First-principles data

r2SCAN meta-GGA run on CdReO4Br in C2/m finished: shortest Re–O distance = 1.72 angstrom, shortest Cd–O distance = 2.32 angstrom, shortest Cd–Br distance = 2.65 angstrom
r2SCAN meta-GGA run on Y2Mn5B4 in Fmmm finished: shortest Mn–B distance = 2.03 angstrom, shortest Y–B distance = 2.81 angstrom